Computed values

Crystal; Symmetry; Method; Result
YInAlSb3; I4mm; PET-OMAD-S (machine-learned potential); unit-cell volume (Z = 2) 322.1 Å³
O3RaSn; Pm-3m; r²SCAN+D3(BJ)-ATM; "unit-cell volume 72.60 Å³; number of atoms in the cell 5; volume per atom 14.52 Å³"
HfCoGe2; P4/nmm; SevenNet-0 (machine-learned potential); "unit-cell volume 125.5 Å³; number of atoms in the cell 8; volume per atom 15.69 Å³"
CuS; R-3m; r²SCAN+rVV10; unit-cell volume (hexagonal axes, Z = 18) 602.6 Å³